{"compound": "Al4P3As", "space_group": "R-3m, #166", "method": "r²SCAN", "conventional cell volume (hexagonal axes) [Å³]": 398.6, "number of formula units Z": 3}
{"compound": "OsInGa2", "space_group": "P-421m, #113", "method": "r²SCAN+rVV10", "unit cell volume (Z = 4) [Å³]": 308.2}
{"compound": "InSbSSe2", "space_group": "P3m1, #156", "method": "HSE06+D3(BJ)", "unit cell volume (5 atoms) [Å³]": 120.2}
{"compound": "Ti6C3N", "space_group": "C2, #5", "method": "PET-OMAD-S (machine-learned potential)", "unit cell volume (Z = 2) [Å³]": 234.2}
{"compound": "Au7In2Ga2", "space_group": "C2/m, #12", "method": "HSE", "unit cell volume (22 atoms) [Å³]": 439.8}
{"compound": "Sc2SnSi3O11", "space_group": "P1, #1", "method": "r²SCAN+rVV10", "conventional cell volume (Z = 1) [Å³]": 241.8}
{"compound": "CdMgSe2", "space_group": "P3m1", "method": "GGA-PBEsol", "cell volume (16 atoms) [Å³]": 435.2, "volume per atom [Å³]": 27.20}
{"compound": "HP3-SiS2", "method": "GGA-PBEsol", "unit cell volume (12 atoms) [Å³]": 260.3}
{"compound": "Ba3ZrSn2O9", "space_group": "Cmmm, #65", "method": "r²SCAN", "cell volume (Z = 2) [Å³]": 431.6}
{"compound": "LuCuS2", "space_group": "Cm, #8", "method": "r²SCAN", "unit-cell volume (40 atoms) [Å³]": 786.4}
{"compound": "MgZnGa2Al2Te2Se6", "space_group": "C2, #5", "method": "r²SCAN+rVV10", "conventional cell volume [Å³]": 728.6, "number of formula units Z": 2}
{"compound": "Ga4Al2As3P3", "space_group": "P1, #1", "method": "GFN1-xTB (tight binding)", "unit-cell volume (12 atoms) [Å³]": 269.9}
{"compound": "ScHf2TaO8", "space_group": "Immm, #71", "method": "PBE0", "volume of the conventional unit cell [Å³]": 293.0, "number of atoms in the cell": 24}
{"compound": "C10H16Cl4Se", "space_group": "C2/c", "method": "r²SCAN+rVV10", "unit-cell volume (Z = 4) [Å³]": 1285, "volume per atom [Å³]": 10.36}
{"compound": "Li6MnO4", "space_group": "P63mc", "method": "GGA-PBEsol", "cell volume (Z = 2) [Å³]": 203.9}
{"compound": "Fe2Mo3O12", "space_group": "Pbcn", "method": "r²SCAN+U", "unit cell volume [Å³]": 1127, "number of atoms in the cell": 68}
{"compound": "Ti3Mn2Rh", "space_group": "P4/mmm, #123", "method": "r²SCAN", "volume of the unit cell (6 atoms) [Å³]": 81.96}
{"compound": "Bi2O2Se", "space_group": "I4/mmm, #139", "method": "GGA-PBE", "cell volume V [Å³]": 191.3, "number of formula units Z": 2, "volume per atom [Å³]": 19.13}
{"compound": "Mn2Ni3P3", "space_group": "I4/mmm, #139", "method": "r²SCAN+rVV10", "conventional cell volume [Å³]": 409.3, "number of formula units Z": 4}
{"compound": "LiPuBr3", "space_group": "P21/m", "method": "r²SCAN+U", "cell volume V [Å³]": 325.2, "number of formula units Z": 2}
{"compound": "MnRhBi3", "space_group": "Cmmm, #65", "method": "r²SCAN+rVV10", "volume of the unit cell (Z = 4) [Å³]": 500.6}
{"compound": "AuCuV2Se4", "space_group": "P-6m2, #187", "method": "GGA-PBE", "unit cell volume [Å³]": 155.1, "number of atoms in the cell": 8, "volume per atom [Å³]": 19.39}
{"compound": "Cs4PBr", "space_group": "R-3m, #166", "method": "GGA-PBE", "cell volume V (hexagonal axes) [Å³]": 978.0, "number of formula units Z": 3}
{"compound": "Heusler MnPd2In", "method": "LAK", "conventional cell volume [Å³]": 278.3, "number of formula units Z": 4}